- (110) TiMoC surface (I41md, #109), 6.0 Å thick film: GGA-PBEsol E_surf 3.10 J/m2
- (100) CaCo2P2 surface (P4/nmm, #129), 15.4 Å thick film: GGA-PBEsol E_surf 1.31 J/m2
- (10-10) NiAl5 surface (P-3m1, #164), 7.3 Å thick film: MS0 (remark: doubtful: it includes the strain energy of another functional's geometry) E_surf 1.08 J/m2
- (10-11) ZnP2N4 surface (R-3, #148), terminated by ZnN3 over PN: r²SCAN E_surf 2.16 J/m2
- (201) ordered Ge0.75Si0.25O2 surface (C2/m, #12): r²SCAN E_surf 1.19 J/m2
- (10-14) ordered Hg0.5Cd0.5Te surface (R3m, #160): r2SCAN+rVV10 E_surf 0.34 J/m2
- (210) C15 GdCo2 surface: r²SCAN E_surf 1.56 J/m2
- (021) Fe5Ga3Ge2 surface (Cmcm, #63): r²SCAN E_surf 1.42 J/m2
- (10-11) GaTiO3 surface (P-31m, #162): r²SCAN E_surf 0.78 J/m2
- Sc3RhC4 (Immm), (100) surface, ending in Sc3RhC4 over Sc3RhC4: r²SCAN E_surf 2.20 J/m2
- (111) Li6SbOF surface (F-43m, #216): r2SCAN+rVV10 (remark: may be polar) E_surf 0.49 J/m2
- (131) TiNb3Re2B4 surface (Amm2, #38): r²SCAN E_surf 3.39 J/m2